Simulation summary

TiVN2 (I41/amd, #141) (double counting: following, bands: r2scan, kelvin: 600) was studied in r²SCAN+DMFT at 600 K, paramagnetic, where its gap in the paramagnetic DMFT spectral function equals 0.0 eV. Co8Ge (I4/mmm, #139) (double counting: fixed, bands: pbesol, kelvin: 600) was studied in PBEsol+DMFT at 600 K with a fixed double counting, paramagnetic, where its gap in the paramagnetic DMFT spectral function equals 0.0 eV, its m*/m_band (DMFT) equals 2.13, its coefficient of the T-linear electronic heat capacity per formula unit in DMFT equals 141.9 mJ/(mol K²), its largest long-lived local moment of the paramagnet along a single axis from dynamical mean-field theory equals 0.72 Bohr magnetons and its max. local √⟨m_z²⟩ (DMFT) equals 1.59 Bohr magnetons. InRu2O6 (P42/mnm, #136) (j: 1.0, double counting: following, bands: r2scan, kelvin: 600) was studied in r²SCAN+DMFT at 600 K with J = 1 eV, paramagnetic, where its gap in the paramagnetic DMFT spectral function equals 0.0 eV, its largest long-lived local moment of the paramagnet along a single axis from dynamical mean-field theory equals 2.03 Bohr magnetons and its max. local √⟨m_z²⟩ (DMFT) equals 2.42 Bohr magnetons. Within r²SCAN+DMFT at 600 K with a fixed double counting, paramagnetic, Ti2Co3IrIn2 (P4/nmm) (double counting: fixed, bands: r2scan, kelvin: 600) is found to have a gap in the paramagnetic DMFT spectral function of 0.0 eV, a largest long-lived local moment of the paramagnet along a single axis from dynamical mean-field theory of 0.51 Bohr magnetons and a max. local √⟨m_z²⟩ (DMFT) of 1.56 Bohr magnetons. V2IrB2 (Pnnm, #58) was studied in PBEsol+DMFT at 600 K with a fixed double counting, paramagnetic, where its gap in the paramagnetic DMFT spectral function equals 0.0 eV, its m*/m_band (DMFT) equals 1.16, its coefficient of the T-linear electronic heat capacity per formula unit in DMFT equals 7.2 mJ/(mol K²), its DMFT instantaneous local magnetic moment equals 1.812 Bohr magnetons and its local magnetic moment at long times in dynamical mean-field theory equals 0.14 Bohr magnetons. CaFeO3 (Pnma, #62) (double counting: following, kelvin: 600) was studied in PBEsol+DMFT at 600 K, paramagnetic, where its gap in the paramagnetic DMFT spectral function equals 0.4 eV, its largest long-lived local moment of the paramagnet along a single axis from dynamical mean-field theory equals 4.21 Bohr magnetons and its max. local √⟨m_z²⟩ (DMFT) equals 4.30 Bohr magnetons. Within r²SCAN+DMFT at 600 K with a fixed double counting, paramagnetic, LiLa7Fe6C14 (Amm2, #38) (double counting: fixed, bands: r2scan, kelvin: 600) is found to have a gap in the paramagnetic DMFT spectral function of 0.0 eV, a largest long-lived local moment of the paramagnet along a single axis from dynamical mean-field theory of 0.58 Bohr magnetons and a max. local √⟨m_z²⟩ (DMFT) of 1.85 Bohr magnetons. Co4Rh (I4/m, #87) (double counting: fixed, bands: pbesol, kelvin: 600) was studied in PBEsol+DMFT at 600 K with a fixed double counting, paramagnetic, where its gap in the paramagnetic DMFT spectral function equals 0.0 eV, its m*/m_band (DMFT) equals 2.17, its coefficient of the T-linear electronic heat capacity per formula unit in DMFT equals 59.3 mJ/(mol K²), its largest long-lived local moment of the paramagnet along a single axis from dynamical mean-field theory equals 0.79 Bohr magnetons and its max. local √⟨m_z²⟩ (DMFT) equals 1.65 Bohr magnetons. Within PBEsol+DMFT at 600 K with a fixed double counting, paramagnetic, La4Ni3Sn4 (R3) is found to have a gap in the paramagnetic DMFT spectral function of 0.0 eV, a m*/m_band (DMFT) of 1.12, a coefficient of the T-linear electronic heat capacity per formula unit in DMFT of 21.8 mJ/(mol K²), a max. local √⟨m_z²⟩ (DMFT) of 1.01 Bohr magnetons and a largest long-lived local moment of the paramagnet along a single axis from dynamical mean-field theory of 0.10 Bohr magnetons. Within r²SCAN+DMFT at 600 K with a fixed double counting, paramagnetic, Sc2Mn3Si (P63/mmc, #194) (double counting: fixed, bands: r2scan, kelvin: 600) is found to have a gap in the paramagnetic DMFT spectral function of 0.0 eV, a largest long-lived local moment of the paramagnet along a single axis from dynamical mean-field theory of 1.09 Bohr magnetons and a max. local √⟨m_z²⟩ (DMFT) of 2.35 Bohr magnetons. Within r²SCAN+DMFT at 600 K with a fixed double counting, paramagnetic, TiNbVIn (F-43m) (double counting: fixed, bands: r2scan, kelvin: 600) is found to have a gap in the paramagnetic DMFT spectral function of 0.0 eV, a m*/m_band (DMFT) of 1.34, a coefficient of the T-linear electronic heat capacity per formula unit in DMFT of 12.5 mJ/(mol K²), a largest long-lived local moment of the paramagnet along a single axis from dynamical mean-field theory of 0.48 Bohr magnetons and a max. local √⟨m_z²⟩ (DMFT) of 2.00 Bohr magnetons. C16 Zr2Fe (double counting: fixed, bands: pbesol, kelvin: 600) was studied in PBEsol+DMFT at 600 K with a fixed double counting, paramagnetic, where its gap in the paramagnetic DMFT spectral function equals 0.0 eV, its m*/m_band (DMFT) equals 1.48, its coefficient of the T-linear electronic heat capacity per formula unit in DMFT equals 20.1 mJ/(mol K²), its largest long-lived local moment of the paramagnet along a single axis from dynamical mean-field theory equals 0.79 Bohr magnetons and its max. local √⟨m_z²⟩ (DMFT) equals 1.95 Bohr magnetons. Experimentally, Zr2Fe (C16, I4/mcm) has a band gap of 0 eV (a metal, no gap). Within PBEsol+DMFT at 600 K with a fixed double counting, paramagnetic, Mg2ScV3N6 (C2/m, #12) (double counting: fixed, bands: pbesol, kelvin: 600) is found to have a gap in the paramagnetic DMFT spectral function of 0.0 eV, a m*/m_band (DMFT) of 1.52, a coefficient of the T-linear electronic heat capacity per formula unit in DMFT of 30.7 mJ/(mol K²), a largest long-lived local moment of the paramagnet along a single axis from dynamical mean-field theory of 0.44 Bohr magnetons and a max. local √⟨m_z²⟩ (DMFT) of 1.73 Bohr magnetons. Within r²SCAN+DMFT at 600 K with a fixed double counting, paramagnetic, La4Ni3Ge (Amm2, #38) (double counting: fixed, bands: r2scan, kelvin: 600) is found to have a gap in the paramagnetic DMFT spectral function of 0.0 eV, a m*/m_band (DMFT) of 1.07, a coefficient of the T-linear electronic heat capacity per formula unit in DMFT of 19.6 mJ/(mol K²), a largest long-lived local moment of the paramagnet along a single axis from dynamical mean-field theory of 0.04 Bohr magnetons and a max. local √⟨m_z²⟩ (DMFT) of 0.99 Bohr magnetons. Mn5B3 (I4/mcm) (u: 6.7, j: 0.91, double counting: fixed, bands: pbesol, kelvin: 600) was studied in PBEsol+DMFT at 600 K with U = 6.7 eV, J = 0.91 eV and a fixed double counting, paramagnetic, where its gap in the paramagnetic DMFT spectral function equals 0.0 eV, its largest long-lived local moment of the paramagnet along a single axis from dynamical mean-field theory equals 1.77 Bohr magnetons and its max. local √⟨m_z²⟩ (DMFT) equals 2.59 Bohr magnetons. LaCo4B (P6/mmm, #191) (double counting: fixed, bands: pbesol, kelvin: 600) was studied in PBEsol+DMFT at 600 K with a fixed double counting, paramagnetic, where its gap in the paramagnetic DMFT spectral function equals 0.0 eV, its m*/m_band (DMFT) equals 2.37, its coefficient of the T-linear electronic heat capacity per formula unit in DMFT equals 85.6 mJ/(mol K²), its largest long-lived local moment of the paramagnet along a single axis from dynamical mean-field theory equals 1.21 Bohr magnetons and its max. local √⟨m_z²⟩ (DMFT) equals 1.73 Bohr magnetons. Mn5SiC (Cmcm, #63) was studied in r²SCAN+DMFT at 600 K with a fixed double counting, paramagnetic, where its gap in the paramagnetic DMFT spectral function equals 0.0 eV, its max. local √⟨m_z²⟩ (DMFT) equals 3.12 Bohr magnetons and its largest long-lived local moment of the paramagnet along a single axis from dynamical mean-field theory equals 2.70 Bohr magnetons. Mn3CoSi4 (R3, #146) (double counting: fixed, kelvin: 600) was studied in r²SCAN+DMFT at 600 K with a fixed double counting, paramagnetic, where its gap in the paramagnetic DMFT spectral function equals 0.0 eV, its largest long-lived local moment of the paramagnet along a single axis from dynamical mean-field theory equals 0.45 Bohr magnetons and its max. local √⟨m_z²⟩ (DMFT) equals 1.86 Bohr magnetons. TiCrAs (P-62m) (double counting: fixed, bands: r2scan, kelvin: 600) was studied in r²SCAN+DMFT at 600 K with a fixed double counting, paramagnetic, where its gap in the paramagnetic DMFT spectral function equals 0.0 eV, its largest long-lived local moment of the paramagnet along a single axis from dynamical mean-field theory equals 1.09 Bohr magnetons and its max. local √⟨m_z²⟩ (DMFT) equals 2.30 Bohr magnetons. Ti4Fe3Rh (P4/mmm) was studied in r²SCAN+DMFT at 600 K with a fixed double counting, paramagnetic, where its gap in the paramagnetic DMFT spectral function equals 0.0 eV, its m*/m_band (DMFT) equals 1.31, its coefficient of the T-linear electronic heat capacity per formula unit in DMFT equals 16.0 mJ/(mol K²), its DMFT instantaneous local magnetic moment equals 1.626 Bohr magnetons and its local magnetic moment at long times in dynamical mean-field theory equals 0.25 Bohr magnetons. Within r²SCAN+DMFT at 600 K with J = 0 eV and a fixed double counting, paramagnetic, Ti3SnO (Cmcm, #63) (j: 0.0, double counting: fixed, bands: r2scan, kelvin: 600) is found to have a gap in the paramagnetic DMFT spectral function of 0.0 eV, a m*/m_band (DMFT) of 1.20, a coefficient of the T-linear electronic heat capacity per formula unit in DMFT of 9.2 mJ/(mol K²), a largest long-lived local moment of the paramagnet along a single axis from dynamical mean-field theory of 0.11 Bohr magnetons and a max. local √⟨m_z²⟩ (DMFT) of 1.465 Bohr magnetons. Within PBEsol+DMFT at 600 K with U = 6.8 eV and a fixed double counting, paramagnetic, Ni2Pd3 (C2/c, #15) (u: 6.8, double counting: fixed, bands: pbesol, kelvin: 600) is found to have a gap in the paramagnetic DMFT spectral function of 0.0 eV, a m*/m_band (DMFT) of 2.18, a coefficient of the T-linear electronic heat capacity per formula unit in DMFT of 78.9 mJ/(mol K²), a largest long-lived local moment of the paramagnet along a single axis from dynamical mean-field theory of 0.64 Bohr magnetons and a max. local √⟨m_z²⟩ (DMFT) of 1.07 Bohr magnetons.